{"compound": "intermetallic PrCoSn3", "space_group": "I4mm", "method": "r²SCAN", "unit cell volume (10 atoms) [Å³]": 235.2}
{"compound": "CuFe4S4", "space_group": "Pmmn", "method": "r2SCAN+rVV10", "unit cell volume [Å³]": 305.3, "number of atoms in the cell": 18}
{"compound": "Ca3BiTaO7", "space_group": "I4mm", "method": "PBE+D3(BJ)", "unit cell volume [Å³]": 387.8, "number of atoms in the cell": 24, "volume per atom [Å³]": 16.16}
{"compound": "Al2PSb", "space_group": "P3m1", "method": "PBEsol", "unit cell volume [Å³]": 98.34, "number of formula units Z": 1, "volume per atom [Å³]": 24.59}
{"compound": "Co4NbZrSi4", "space_group": "C2/m", "method": "PBE", "volume of the conventional unit cell [Å³]": 266.0, "number of formula units Z": 2, "volume per atom [Å³]": 13.30}
{"compound": "Mg2TlAlCl8", "space_group": "Cmmm", "method": "PBEsol", "volume of the unit cell (Z = 2) [Å³]": 618.1}
{"compound": "calcium aluminum gallium arsenide (Ca6Al3GaAs8)", "space_group": "P1", "method": "LDA", "volume of the unit cell [Å³]": 413.6, "number of formula units Z": 1, "volume per atom [Å³]": 22.98}
{"compound": "intermetallic Mg3Y2Au2", "space_group": "Cmmm", "method": "rMS-RPBEl", "unit cell volume (Z = 2) [Å³]": 344.2, "volume per atom [Å³]": 24.58}